| Crystal | Symmetry | Functional | Energy above the convex hull [meV per atom] | Atomisation energy per atom [eV/atom] | Density of states at the Fermi level [per eV per atom] | Bare electronic specific heat coefficient γ [mJ/(mol K²)] | ρ [g/cm³] | E_form (SOC) [eV/atom] |
|---|---|---|---|---|---|---|---|---|
| AuCe₂Si₃ | P6̄m2, No. 187 | r²SCAN | 54 | 5.01 | 1.01 | 14.22 | 7.27 | -0.805 |